We ran r²SCAN on BaLaAg3 [Cmcm] and found that its number of 5p electrons per barium atom in filled states is 6.0, its Ba 5p-band center vs. E_F (occupied states) is -14.09 eV, its number of 5d electrons per lanthanum atom in filled states is 2.2, its La 5d-band center vs. E_F (occupied states) is -1.50 eV, its number of 4f electrons per lanthanum atom in filled states is 0.1 and its La 4f-band center vs. E_F (occupied states) is -1.58 eV.
We ran r²SCAN on Co2Ni3 [I4/mmm] and found that its number of 3d electrons per cobalt atom in filled states is 7.7, its Co 3d-band center vs. E_F (occupied states) is -2.99 eV, its number of 3d electrons per nickel atom in filled states is 8.8 and its Ni 3d-band center vs. E_F (occupied states) is -2.38 eV.
When Sc3TiTa3N8 [R-3m] is calculated with r²SCAN, the number of 2p electrons per nitrogen atom in filled states is 4.2 and the N 2p-band center vs. E_F (occupied states) is -4.91 eV.
When InB4O7 [Pmn21] is calculated with r²SCAN, the number of 5s electrons per indium atom in filled states is 1.1, the DOS-weighted average of E − E_VBM over occupied In 5s states is -3.11 eV, the number of 5p electrons per indium atom in filled states is 0.7, the DOS-weighted average of E − E_VBM over occupied In 5p states is -4.56 eV, the number of 2p electrons per boron atom in filled states is 1.1 and the DOS-weighted average of E − E_VBM over occupied B 2p states is -8.12 eV.
When InSnO2F [P4mm] is calculated with r²SCAN+rVV10, the number of 5p electrons per tin atom in filled states is 1.1, the DOS-weighted average of E − E_VBM over occupied Sn 5p states is -2.80 eV, the number of 2p electrons per oxygen atom in filled states is 4.9, the DOS-weighted average of E − E_VBM over occupied O 2p states is -3.32 eV, the number of 2p electrons per fluorine atom in filled states is 5.6 and the DOS-weighted average of E − E_VBM over occupied F 2p states is -4.43 eV.
We ran r²SCAN+U on LaBi3Mn4O12 [Pm] and found that its number of 6p electrons per bismuth atom in filled states is 1.3, its DOS-weighted average of E − E_VBM over occupied Bi 6p states is -4.72 eV, its number of 3d electrons per manganese atom in filled states is 4.9, its DOS-weighted average of E − E_VBM over occupied Mn 3d states is -4.07 eV, its number of 2p electrons per oxygen atom in filled states is 5.0 and its DOS-weighted average of E − E_VBM over occupied O 2p states is -3.63 eV.
When Mn4Co8Ga3Al [R-3m] is calculated with r²SCAN, the number of 4p electrons per gallium atom in filled states is 2.8, the Ga 4p-band center vs. E_F (occupied states) is -3.80 eV, the number of 3p electrons per aluminum atom in filled states is 2.6 and the Al 3p-band center vs. E_F (occupied states) is -3.67 eV.
We ran r²SCAN on V3Ni4Pt [I4/mmm] and found that its number of 3d electrons per vanadium atom in filled states is 4.0, its V 3d-band center vs. E_F (occupied states) is -2.14 eV, its number of 3d electrons per nickel atom in filled states is 8.8, its Ni 3d-band center vs. E_F (occupied states) is -2.27 eV, its number of 5d electrons per platinum atom in filled states is 8.9 and its Pt 5d-band center vs. E_F (occupied states) is -4.63 eV.
When Ba6Tl5 [Immm] is calculated with r²SCAN, the number of 5p electrons per barium atom in filled states is 6.0, the Ba 5p-band center vs. E_F (occupied states) is -14.50 eV, the number of 6s electrons per thallium atom in filled states is 1.8, the Tl 6s-band center vs. E_F (occupied states) is -6.41 eV, the number of 6p electrons per thallium atom in filled states is 2.7 and the Tl 6p-band center vs. E_F (occupied states) is -1.12 eV.
We ran r²SCAN+U on Cs2RbVF6 [R-3m] and found that its number of 5p electrons per cesium atom in filled states is 6.0, its DOS-weighted average of E − E_VBM over occupied Cs 5p states is -8.17 eV, its number of 4p electrons per rubidium atom in filled states is 6.0, its DOS-weighted average of E − E_VBM over occupied Rb 4p states is -10.29 eV, its number of 3d electrons per vanadium atom in filled states is 2.9 and its DOS-weighted average of E − E_VBM over occupied V 3d states is -2.33 eV.
We ran r²SCAN on NbVGaC [P63mc] and found that its number of 4d electrons per niobium atom in filled states is 4.1, its Nb 4d-band center vs. E_F (occupied states) is -3.24 eV, its number of 3d electrons per vanadium atom in filled states is 3.8, its V 3d-band center vs. E_F (occupied states) is -2.60 eV, its number of 4s electrons per gallium atom in filled states is 1.1 and its Ga 4s-band center vs. E_F (occupied states) is -6.46 eV.
We ran r²SCAN on RbBC4N4 [I41/a] and found that its number of 4p electrons per rubidium atom in filled states is 6.0, its DOS-weighted average of E − E_VBM over occupied Rb 4p states is -6.68 eV, its number of 2p electrons per boron atom in filled states is 2.3, its DOS-weighted average of E − E_VBM over occupied B 2p states is -4.54 eV, its number of 2p electrons per carbon atom in filled states is 2.5 and its DOS-weighted average of E − E_VBM over occupied C 2p states is -1.83 eV.
When RuBiSb [P21/c] is calculated with r²SCAN, the number of 4d electrons per ruthenium atom in filled states is 7.5, the DOS-weighted average of E − E_VBM over occupied Ru 4d states is -2.17 eV, the number of 6s electrons per bismuth atom in filled states is 1.7, the DOS-weighted average of E − E_VBM over occupied Bi 6s states is -11.03 eV, the number of 6p electrons per bismuth atom in filled states is 3.1 and the DOS-weighted average of E − E_VBM over occupied Bi 6p states is -3.02 eV.
When CrGeAsO [Pmc21] is calculated with r²SCAN, the number of 3d electrons per chromium atom in filled states is 4.7, the Cr 3d-band center vs. E_F (occupied states) is -1.92 eV, the number of 4s electrons per germanium atom in filled states is 1.4, the Ge 4s-band center vs. E_F (occupied states) is -7.26 eV, the number of 4p electrons per germanium atom in filled states is 1.5 and the Ge 4p-band center vs. E_F (occupied states) is -4.82 eV.
We ran r²SCAN on La2PtAg [P4/mmm] and found that its number of 4d electrons per silver atom in filled states is 9.7 and its Ag 4d-band center vs. E_F (occupied states) is -5.12 eV.
When YGeF7 [P21] is calculated with r²SCAN, the number of 4d electrons per yttrium atom in filled states is 0.9, the DOS-weighted average of E − E_VBM over occupied Y 4d states is -2.47 eV, the number of 4s electrons per germanium atom in filled states is 0.5, the DOS-weighted average of E − E_VBM over occupied Ge 4s states is -6.93 eV, the number of 4p electrons per germanium atom in filled states is 0.7 and the DOS-weighted average of E − E_VBM over occupied Ge 4p states is -4.19 eV.